Simulation summary

r²SCAN gives CuKRb₂Cs₂P₂ [R-3m] a volume of the unit cell (hexagonal axes, 24 atoms) of 815.8 Å³. r²SCAN predicts that cubic perovskite CsCdF3 [Pm-3m] has a volume of the unit cell of 90.37 Å³, a number of atoms in the cell of 5 and a volume per atom of 18.07 Å³. PBEsol gives VPtNi [Imm2] a volume of the unit cell (6 atoms) of 75.89 Å³ and a volume per atom of 12.65 Å³. SCAN+rVV10 predicts that SrCa3As2 [Immm] has a volume of the unit cell of 340.4 Å³, a number of formula units Z of 2 and a volume per atom of 28.37 Å³. r²SCAN predicts that CuTiSi [P-62m] has a volume of the unit cell of 123.0 Å³, a number of formula units Z of 3 and a volume per atom of 13.67 Å³. LDA predicts that ZrGe₂O₆ [C222] has a volume of the unit cell of 342.2 Å³ and a number of formula units Z of 2. r²SCAN+U gives U₂ThRb₃O₉ [P3m1] a volume of the unit cell of 253.9 Å³ and a number of formula units Z of 1. SevenNet-l3i5 (machine-learned potential) predicts that AlGa₄P₅ [Imm2] has a volume of the unit cell of 416.4 Å³ and a number of formula units Z of 2.